Q: What does r2SCAN give for FeGaSi2 (Cmcm)?
A: The unit-cell volume is 208.7 Å³, the number of atoms in the cell is 16 and the volume per atom is 13.04 Å³.

Task: estimate the PET-OMat-S (machine-learned potential) result for Cl8 Ge1 Pb2 Sn1 (Pm).
Answer: unit-cell volume (12 atoms) 363.2 Å³

Q: What does r2SCAN give for Au1 Ga4 Ti5 (P4/mmm)?
A: The unit-cell volume (10 atoms) is 157.2 Å³.

Q: What does HSE06 give for Rb2 S4 Sn2 Sr1 (C2/m)?
A: The unit-cell volume (18 atoms) is 557.5 Å³.